First-principles data

compound & symmetry & theory & result \\
\hline
Mg2RhPb & No. 225 & r2SCAN & cell volume (16 atoms) 300.0 Å³ \\
YCuAsO & No. 129 & r2SCAN & cell volume (8 atoms) 130.1 Å³ \\
Cs5CuO2Te & P4/mmm & r2SCAN & cell volume (Z = 1) 340.2 Å³ \\
In3Ga3N4As2 & No. 156 & PBEsol & cell volume 201.4 Å³; number of atoms in the cell 12; volume per atom 16.78 Å³ \\
Th5Pt4Cd & No. 55 & r2SCAN & cell volume (20 atoms) 500.4 Å³ \\
NaLiSO4 (sodium lithium sulfate) & No. 82 & r2SCAN & cell volume 188.3 Å³; number of formula units Z 2 \\
ZrSeTe & No. 187 & PBE+D3(BJ) & cell volume (6 atoms) 158.8 Å³ \\
CoCrO3 & No. 155 & PET-OMat-S (machine-learned potential) & cell volume (hexagonal axes, 30 atoms) 282.8 Å³ \\
Ni3Cu3Sn2 & Pm & r2SCAN & cell volume 105.3 Å³; number of atoms in the cell 8 \\
NbTi2Ru & No. 123 & rev-vdW-DF2 & cell volume (4 atoms) 63.16 Å³ \\
VMnP2S6 & C2 & rVV10 & cell volume 399.4 Å³; number of formula units Z 2 \\
KCd2GaSe4 & I-4 & r2SCAN & cell volume (Z = 2) 482.0 Å³ \\
PbO2 (plumbic oxide) & No. 87 & CHGNet 0.3.0 (machine-learned potential) & cell volume (Z = 8) 441.5 Å³ \\
CdHf3N4 & No. 221 & PET-MAD-S 1.6 (machine-learned potential) & cell volume 95.14 Å³; number of atoms in the cell 8; volume per atom 11.89 Å³ \\
Au3Cu3P2S8 & No. 1 & PET-OMat-S (machine-learned potential) & cell volume 325.3 Å³; number of atoms in the cell 16; volume per atom 20.33 Å³ \\
Zr2NbIn & No. 123 & PET-OMAD-S (machine-learned potential) & cell volume 82.54 Å³; number of formula units Z 1 \\